{"formula": "β-cristobalite silica", "sg": "I-42d", "case": "+1% [001] uniaxial strain", "xc": "WC", "hole mass (harmonic mean over directions) [m_e]": 3.179}
{"formula": "Mg3Hg3S5Se", "sg": "P3m1", "xc": "GLLB-SC", "hole mass (harmonic mean over directions) [m_e]": 0.351}
{"formula": "SnZnO2", "sg": "I-42d", "xc": "r2SCAN", "hole mass (harmonic mean over directions) [m_e]": 1.321}
{"formula": "C", "sg": "Fd-3m", "case": "-0.8% biaxial strain in the (001) plane", "xc": "SCC-DFTB (tight binding)", "hole mass (harmonic mean over directions) [m_e]": 0.433, "energy relative to the unstrained cell [meV/atom]": 2.982, "mean in-plane stress, positive in tension [GPa]": -10.77, "expt.": "unstrained C (diamond, Fd-3m): hole mass = 1.1 m_e (300 K)"}
{"formula": "Al3YO6", "sg": "R3", "xc": "PBE", "remark": "doubtful", "hole mass (harmonic mean over directions) [m_e]": 1.062}
{"formula": "ordered Ga0.5Al0.5N", "sg": "Pmc21", "xc": "PBEsol", "hole mass (harmonic mean over directions) [m_e]": 0.604}
{"formula": "Al2ScLaO6", "sg": "R32", "case": "at 7.5 gigapascals", "xc": "PBEsol", "hole mass (harmonic mean over directions) [m_e]": 0.987}
{"formula": "PbGeO2", "sg": "Cm", "case": "at 1 gigapascals", "xc": "LDA", "hole mass (harmonic mean over directions) [m_e]": 2.798}
{"formula": "half-Heusler lithium zinc phosphide", "case": "at 12 gigapascals", "xc": "LDA (VWN)", "hole mass (harmonic mean over directions) [m_e]": 0.223}
{"formula": "ScAl2GaN4", "sg": "R-3m", "xc": "PBEsol", "hole mass (harmonic mean over directions) [m_e]": 0.690}
{"formula": "Ag5AuCl6", "sg": "R3", "xc": "PBE", "hole mass (harmonic mean over directions) [m_e]": 1.042}
{"formula": "B2NP", "sg": "P3m1", "case": "biaxially strained by -1.5% in the (0001) plane", "xc": "GFN1-xTB (tight binding)", "hole mass (harmonic mean over directions) [m_e]": 0.367, "energy relative to the unstrained cell [meV/atom]": 6.597, "mean in-plane stress, positive in tension [GPa]": -8.113}
{"formula": "zinc-blende AlAs", "sg": "F-43m", "case": "-1.6% biaxial strain in the (110) plane", "xc": "WC", "hole mass (harmonic mean over directions) [m_e]": 0.238}
{"formula": "anatase titanium dioxide", "sg": "I41/amd", "case": "at 7.5 gigapascals", "xc": "PBEsol", "hole mass (harmonic mean over directions) [m_e]": 1.369, "shear modulus (Hill average) [GPa]": 59.87, "Young's modulus (Hill average) [GPa]": 164.1, "elastic constant C11 [GPa]": 431.4, "elastic constant C12 [GPa]": 172.8, "expt.": "TiO2 (anatase, I41/amd) at ambient pressure: hole mass = 0.8 m_e (298 K); TiO2 (phase not stated) at ambient pressure: shear modulus = 110 GPa (typical, dense ceramic), Young's modulus = 282 GPa"}
{"formula": "ordered Cd0.5Zn0.5S", "sg": "P-4m2", "case": "at 2 gigapascals", "xc": "PBEsol", "hole mass (harmonic mean over directions) [m_e]": 0.321}
{"formula": "ordered ZnS0.5Se0.5", "sg": "P3m1", "case": "biaxially strained by +2% in the (11-20) plane", "xc": "r2SCAN", "hole mass (harmonic mean over directions) [m_e]": 0.400, "energy relative to the unstrained cell [meV/atom]": 6.548, "mean in-plane stress, positive in tension [GPa]": 2.566}